DFT results

LaCuGa<sub>4</sub> [No. 63] / DFT (r2SCAN) / real dielectric function ε<sub>1</sub>(633 nm) -13 / imaginary part of the dielectric function at 633 nm 26
TaNiP8 [P-31c] / DFT (r2SCAN) / real dielectric function ε<sub>1</sub>(633 nm) 3.3 / imaginary part of the dielectric function at 633 nm 19